Simulation summary

crystal  symmetry  method  result
Mg2MnP2  Fdd2, orthorhombic  r2SCAN  cell volume (40 atoms) 835.2 Å³; volume per atom 20.88 Å³
BaGa4Pt2Rh  R-3m, rhombohedral  MACE-MPA-0 (machine-learned potential)  cell volume (hexagonal axes, 24 atoms) 474.8 Å³